DFT results

| Formula | Space group | Theory | Remark | Result |
|---|---|---|---|---|
| Co8VS8 | Fm-3m | PBEsol | - | volume per atom 14 A^3/atom |
| AgSn3 | P-6m2 | PET-OMat-S (machine-learned potential) | without LO-TO splitting | maximum zone-center phonon frequency (no LO-TO splitting) 133 cm⁻¹ |
| SrNBr | C2/m | r2SCAN | - | density 3.87 g/cm3; cohesion energy 4.07 eV/atom; DOS at E_F 0.212 per eV per atom |
| NaNi2AlO6 | Cmcm | r²SCAN+rVV10 | - | density 4.00 g/cm3; cohesion energy 4.90 eV/atom |